Computed values

WMoSe4 in #187 | GFN1-xTB (tight binding) | unit cell volume: 116.1 Å³ | number of formula units Z: 1
RuPdAs in F-43m | PBEsol | unit cell volume: 186.6 Å³ | number of formula units Z: 4 | volume per atom: 15.55 Å³
Nb2Te in #123 | LDA | unit cell volume: 247.7 Å³ | number of atoms in the cell: 12 | volume per atom: 20.64 Å³
TaCo2B4 in #71 | BLYP | unit cell volume (Z = 2): 123.2 Å³
Ge2SeBr2 in #8 | r²SCAN+rVV10 | unit cell volume: 267.4 Å³ | number of atoms in the cell: 10
PbFCl in #216 | PET-OMAD-S (machine-learned potential) | unit cell volume (Z = 4): 274.3 Å³ | volume per atom: 22.86 Å³
C8H8AgF3N4O3S in #2 | r²SCAN+rVV10 | unit cell volume: 569.5 Å³ | number of formula units Z: 2 | volume per atom: 10.17 Å³
monoclinic Gd2O3 in C2/m | PBEsol | unit cell volume (Z = 6): 424.7 Å³ | volume per atom: 14.16 Å³
Ca2N2S in #15 | PBEsol | unit cell volume: 336.6 Å³ | number of formula units Z: 4
clinocervantite (SbO2) | PBEsol | unit cell volume: 307.3 Å³ | number of atoms in the cell: 24
In4N3BrCl2 in #8 | MACE-MPA-0 (machine-learned potential) (remark: doubtful: it relaxed to a cell whose proportions differ from the given one's by over 8%) | unit cell volume: 469.1 Å³ | number of atoms in the cell: 20
Ge4S2SeTe in #119 | PBE | unit cell volume: 362.5 Å³ | number of formula units Z: 2
Cs2TaBr4I2 in #139 | LDA | unit cell volume: 602.8 Å³ | number of atoms in the cell: 18
Si4Ge3Sn in Pm | HISS+SOC | unit cell volume: 178.9 Å³ | number of formula units Z: 1
scheelite SrWO4 in I41/a | PBEsol | unit cell volume: 345.8 Å³ | number of formula units Z: 4
RhCu in #166 | BEEF-vdW | unit cell volume (hexagonal axes, 6 atoms): 81.00 Å³